Computed values

manganese dihydride (space group I4/mmm), at p = 5 GPa by PBEsol+SOC (remark: not the ground state) -> calculated bandgap energy 0.0 eV
IrPd12Pt3 (space group P4/mmm) by DFT-r2SCAN -> J_s 0.19 T, spin polarization at E_F -9 %
TiO2 (space group C2/m) by DFT-r2SCAN -> rigidity modulus 44 GPa, Young's modulus of elasticity 118 GPa; vs experimental value: TiO2 (rutile, P42/mnm): shear modulus = 111.5 GPa (polycrystal, 298 K), Young's modulus = 283 GPa (ceramic)
Lu2Pt2Al (space group C2/m) by MS-B86bl -> mean density of states in a window of roughly ±0.4 eV centred on E_F 0.615 states/eV per atom
K3Na2AgF9 (space group C2/m) by DFT-r2SCAN -> shortest Ag–F distance 1.93 angstrom, shortest Na–F distance 2.15 angstrom, shortest K–F distance 2.66 angstrom
C3H5N2O4PZn (space group P2_1/c) by r2SCAN+rVV10 shifted to the HSE06 gap -> refractive index n_b at 589 nm 1.59, refractive index at 589 nm in a direction 3° from the a axis 1.66, n (λ = 589 nm, E nearly ⊥ ab) 1.70
orthorhombic calcium zirconate (001)/orthorhombic silver selenate (011) by r2SCAN+rVV10 -> work per unit area to separate the interface into two free surfaces 1.35 J m⁻², shortest film–substrate distance 2.26 angstrom, interface dipole (ID) -0.0106 eV
Ba9Nb10O30 (space group P-1) by DFT-r2SCAN -> rigidity modulus 104 GPa, Young's modulus of elasticity 263 GPa
Ba3Ru2O9 (space group R-3c) by DFT-r2SCAN -> calculated bandgap energy 0.0 eV
La3AgSiSe7 (space group P6_3) by DFT-r2SCAN (remark: signs depend on the cell's orientation) -> piezoelectric coefficient e14 0.09 C m⁻², piezoelectric coefficient e15 0.24 C m⁻², piezoelectric coefficient e31 0.37 C m⁻², piezoelectric coefficient e33 -0.48 C m⁻²
BaRh2Sn (space group R-3m), +1.5% [0001] uniaxial strain, lateral dimensions fixed by TM -> mean density of states in a window of roughly ±0.2 eV centred on E_F 0.736 states/eV per atom, mean Fermi speed 4.109 10⁵ m/s
Co2FeB2 (space group P4/mbm) by DFT (LDA) (remark: doubtful: it includes the strain energy of another functional's geometry) -> ΔH_f -0.3 eV per atom
Ca2AuSn (space group Amm2) by DFT-r2SCAN -> ΔH_f -0.7 eV per atom
Ir2InSi2 (space group I4/mmm), 193Ir Mössbauer spectrum by DFT-r2SCAN -> Ir isomer shift δ (vs. Ir metal) 0.73 mm/s
a-Te0.38As0.28Se0.24Sb0.1 by r2SCAN+rVV10 (remark: a learned potential made the glass) -> ρ 5.26 g cm⁻³
WNi5Ir4 (space group P-1) by DFT-r2SCAN -> shortest Ni–Ir distance 2.53 angstrom, first-neighbor distance r(Ni–Ni) 2.59 angstrom, shortest W–Ni distance 2.59 angstrom
Y2MnFeCl2 (space group P3m1) by r2SCAN+rVV10 -> Y 4d PDOS at E_F (states/eV/Y atom) 0.15, Mn 3d PDOS at E_F (states/eV/Mn atom) 0.48, Fe 3d PDOS at E_F (states/eV/Fe atom) 0.50, Cl 3p PDOS at E_F (states/eV/Cl atom) 0.008
farringtonite magnesium phosphate by DFT-r2SCAN -> V_zz at the P nucleus -1.18 ×10²¹ V/m², P quadrupolar asymmetry parameter η_Q 0.41
Ba3InCl3F6 (space group P6_3/m), evaluated at temperature T = 300 K by DFT-r2SCAN -> lattice thermal conductivity 1.3 W/m·K, isotopically pure lattice thermal conductivity 1.3 W/m·K, κ_lat (grain size 100 nm) 1.0 W/m·K, lattice thermal diffusivity (D_lat) 0.69 mm²/s, volumetric specific heat at constant volume 1.87 MJ/(m³ K), heat-capacity-weighted phonon–phonon linewidth in per cent of frequency 4.3
CdZnAl3InO8 (space group Cm) by optPBE-vdW -> energy of mixing ΔE_mix (reference states: CdZnIn4O8 and CdZnAl4O8, both in space group R3m) 54.16 meV/atom
Ba2AlBiAs (space group P2_1/m) by r2SCAN+rVV10 (remark: metallic, and in good metals electrons carry most of the heat) -> B/G 1.94, longitudinal wave velocity 2.85 km s⁻¹, shear wave velocity 1.58 km s⁻¹, average sound velocity 1.76 km s⁻¹, T_Debye 158 K, minimum phonon thermal conductivity 0.31 W/m·K
Y2TiMoCSi2 (space group Cm), ordered, space group Cm, 100% unlike pairs by DFT-PBEsol -> V/N 17 Å³/atom
RbTlPuF6 (space group P-31c) by DFT-r2SCAN -> magnitude of the Pu spin magnetic moment with spin-orbit coupling 3.36 Bohr magnetons, total spin mag. moment incl. SO coupling 3.86 μB per formula unit
Ce2O2S (space group P-3m1) by DFT-PBEsol -> softest optical mode frequency at q = 0 (negative if unstable) 109.9 cm⁻¹
cubic gallium antimonide (100)/fluorite-type mercuric fluoride (100) interface by r2SCAN+rVV10 with HSE06 band edges -> valence band offset of GaSb with respect to HgF2 2.15 eV, conduction band offset of GaSb with respect to HgF2 0.278 eV
orthorhombic beryllium silicon nitride by DFT-r2SCAN -> dE_g/dT at 300 K -0.28 meV/K, ΔE_g(ZPR) -446 meV, band-gap renormalisation ΔE_g at T = 300 K -478 meV, change in band gap from 0 to 300 K -32 meV, average high-frequency dielectric constant ε_∞ 4.30
K2PbHfTe4 (space group P2/m), at p = 2 GPa by DFT-PBEsol -> softest optical mode frequency at q = 0 (negative if unstable) 33.97 cm⁻¹
In3CrO6 (space group R-3) by DFT-HSE06 -> size of the largest magnetic moment inside any chromium atomic sphere 2.50 Bohr magnetons
ScInTe3 (space group Cmc2_1) by HSE06 with spin–orbit coupling -> undoped electrical conductivity over relaxation time along the a axis at 600 K 0.0014 ×10¹⁸ per Ω m s, undoped electrical conductivity over relaxation time along the a axis at 900 K 0.039 ×10¹⁸ per Ω m s, ratio of b-axis electrical conductivity to relaxation time at 600 K without doping 0.00081 ×10¹⁸ per Ω m s, ratio of b-axis electrical conductivity to relaxation time at 900 K without doping 0.020 ×10¹⁸ per Ω m s, intrinsic c-axis conductivity per unit relaxation time (σ_c/τ) at T = 600 K 0.0022 ×10¹⁸ per Ω m s, intrinsic c-axis conductivity per unit relaxation time (σ_c/τ) at T = 900 K 0.063 ×10¹⁸ per Ω m s
Fe3Si (space group Fm-3m), -1.2% uniaxial strain along [110] by MACE-MPA-0 (machine-learned potential) -> E(ε) − E(0) 1.191 meV/atom, uniaxial normal stress (compression negative) -2.815 GPa
CrMo (space group Fd-3m) by DFT-PBEsol -> longitudinal wave speed c_L in a polycrystal 6.852 km s⁻¹, v_t (polycrystal) 3.622 km s⁻¹, Debye temperature derived from elastic moduli 508.3 K
Ta6MnIn (space group Pm-3) by r2SCAN with spin–orbit coupling -> magnetic polarization J (spin only) 0.06 T